1. orthorhombic Sc4GeTe3 [#65]: r²SCAN cell volume V (Z = 2) 391.8 Å³, volume per atom 24.49 Å³
2. α-zirconium [#194]: PBEsol unit cell volume (2 atoms) 44.97 Å³